Q: What does r2SCAN give for ScCo4Sn4Ge2 (space group I-42m)?
A: The resistivity–mean free path product along the worst axis is 25.7 ×10⁻¹⁶ Ω m² and the spin polarization of the current is 31 %.

Task: estimate the r2SCAN result for BaGeSi (space group P213).
Answer: electron DOS mass mde 2.1 m₀, effective density of states in the conduction band at 300 K 7.8e+19 cm^-3, gap to the next-higher conduction band 0.40 eV, effective mass of holes 0.24 m₀, valence band DOS mass 0.79 m₀ and 300 K effective density of valence-band states NV 1.7e+19 cm^-3